DFT (r2SCAN) predicts that SrMn2Ge2 (space group Fmmm) has a conventional cell volume of 418.4 Å³, a number of formula units Z of 4 and a volume per atom of 20.92 Å³.